First-principles data

UNI (P4/nmm) by r2SCAN+rVV10 -> average volume of uranium atoms by Bader partitioning 19.1 Å3, average volume of nitrogen atoms by Bader partitioning 12.0 Å3, average volume of iodine atoms by Bader partitioning 40.9 Å3
nickel gallium phosphide (Ni₈GaP₂) (P1̄) by DFT-r2SCAN -> average volume of nickel atoms by Bader partitioning 10.5 Å3, average volume of gallium atoms by Bader partitioning 11.7 Å3, average volume of phosphorus atoms by Bader partitioning 12.2 Å3
Sc₈PtAu₂ intermetallic (C2/m) by DFT-r2SCAN -> average volume of scandium atoms by Bader partitioning 14.0 Å3, average volume of platinum atoms by Bader partitioning 43.1 Å3, average volume of gold atoms by Bader partitioning 40.1 Å3
HfRuRhGe (I-4m2) by DFT-r2SCAN -> average volume of hafnium atoms by Bader partitioning 11.9 Å3, average volume of ruthenium atoms by Bader partitioning 17.3 Å3, average volume of rhodium atoms by Bader partitioning 17.1 Å3, average volume of germanium atoms by Bader partitioning 14.5 Å3
potassium silver neptunium selenide (K₂AgNp₂Se₆) (P1̄) by r2SCAN+rVV10 -> average volume of potassium atoms by Bader partitioning 22.1 Å3, average volume of silver atoms by Bader partitioning 20.0 Å3, average volume of neptunium atoms by Bader partitioning 20.0 Å3, average volume of selenium atoms by Bader partitioning 36.9 Å3
rhodium platinum germanide (RhPtGe₂) (P2₁/m) by DFT-r2SCAN -> average volume of rhodium atoms by Bader partitioning 16.4 Å3, average volume of platinum atoms by Bader partitioning 19.3 Å3, average volume of germanium atoms by Bader partitioning 13.6 Å3
rubidium lithium iodide (Rb₂Li₃I₅) (C2/m) by r2SCAN+rVV10 -> average volume of rubidium atoms by Bader partitioning 29.5 Å3, average volume of lithium atoms by Bader partitioning 4.2 Å3, average volume of iodine atoms by Bader partitioning 56.5 Å3
KPr(SO₄)₂ (P1̄) by DFT-r2SCAN -> average volume of potassium atoms by Bader partitioning 18.2 Å3, average volume of praseodymium atoms by Bader partitioning 17.0 Å3, average volume of sulfur atoms by Bader partitioning 3.4 Å3, average volume of oxygen atoms by Bader partitioning 14.8 Å3